Laboratory data

composition	Sommerfeld coefficient (measured) [mJ/(mol K²)]
Nb3Ge (Pm-3n, A15, unirradiated, derived from upper critical field slope)	26
Cd (derived from critical field slope at Tc, not calorimetric)	0.644
UPt3	424
Ce2Sn5 (Ce2Sn5 type, low-temperature value, magnetically ordered state, zero field)	380.1
LuNiAl	6.39
Ta	6.15
Cu3Pd (Fm-3m, disordered fcc (A1))	3.08
Zr	2.78
UAlNi (P-62m, Fe2P type)	167.1
NbC	2.6
Ni3B	11.2
CeNiSn (zero field, C/T extrapolated linearly to 0 K from 0.3-0.8 K, pseudogap state)	57
CeAl2 (Fd-3m, MgCu2 type, zero field, below Néel temperature)	135
V3Si	62
Ni	7
NbNi2Sn (Heusler)	4
CeOs2 (Fd-3m, polycrystal, C15 (cubic Laves, MgCu2 type), fit between 6 and 14 K, low-temperature upturn disregarded)	24
NbC0.77	2.11
TiC0.955 (Fm-3m, B1 (NaCl type))	1.021
Ga	0.598
CeAl3 (C/T extrapolated to 0 K)	1620
Ru	3
Zn (P63/mmc, hcp, approximate)	0.62
LaBe13	7.8